Cr2CN (Pmma) | DFT-PBEsol | volume: 8.0 Å³ per atom
Zr2Nb2Ta4Si3Ge (I4mm, tetragonal) | MACE-MPA-0 (machine-learned potential) | volume: 17.6 Å³ per atom
rock-salt SrTe (Fm-3m, cubic) | B3LYP | volume: 39.2 Å³ per atom
InGa3P3As (R3m, rhombohedral), -1% (0001) biaxial strain | CHGNet 0.3.0+D3(BJ) (machine-learned potential) | volume: 21.7 Å³ per atom
Heusler Ni2HfAl | DFT-r2SCAN | volume: 13.7 Å³ per atom
RhPtSn2 (P-3m1, trigonal) | DFT-r2SCAN | volume: 19.6 Å³ per atom
CePtZn (Pnma, orthorhombic) | DFT-r2SCAN | volume: 20.6 Å³ per atom
Mg4InPSe4 (P3m1) | r²SCAN+rVV10 | volume: 21.4 Å³ per atom
ZrTiNi2 (R-3m, rhombohedral) | DFT-r2SCAN | volume: 15.3 Å³ per atom
Zr2FeSi2 (C2/m, monoclinic), under uniaxial strain of -1% in the [001] direction | DFT-PBEsol | volume: 15.6 Å³ per atom
Pd6Sb2P (P-62m) | DFT-r2SCAN | volume: 16.6 Å³ per atom
Ni2Ru (P2/m) | MACE-MPA-0 (machine-learned potential) | volume: 12.0 Å³ per atom
MoFeSn (F-43m) | DFT-r2SCAN | volume: 16.6 Å³ per atom
Ca2Pd (Pnma, orthorhombic) | DFT-r2SCAN | volume: 27.1 Å³ per atom
Cu2CdGeSeTe3 (Cm, monoclinic), -1.5% (001) biaxial strain | DFT-r2SCAN | volume: 26.9 Å³ per atom
Na4GaCl5 (C2/m, monoclinic) | DFT-HSE06 | volume: 23.8 Å³ per atom
Ac6TeO12 (R-3, rhombohedral) | DFT-r2SCAN | volume: 17.8 Å³ per atom
Sr3Hg2Mg2P4 (P-3m1, trigonal) | r²SCAN+SOC | volume: 24.6 Å³ per atom
Ti3Rh2Cu2Al (Pmm2, orthorhombic), +0.8% (001) biaxial strain | DFT-r2SCAN | volume: 14.6 Å³ per atom
Hf3Mn2In (P4/mmm) | DFT-r2SCAN | volume: 17.6 Å³ per atom
TaCoNiAl (P3m1, trigonal), m/n superlattice, m = 3, n = 3 | DFT-r2SCAN | volume: 13.1 Å³ per atom
BaBi2O4 (R-3m) | HSE06+D3 | volume: 20.6 Å³ per atom
Ti5Ta5Mo2 (C2/m, monoclinic) | DFT-r2SCAN | volume: 17.1 Å³ per atom
Ca3Hf3TaN8 (R-3m) | DFT-r2SCAN | volume: 13.5 Å³ per atom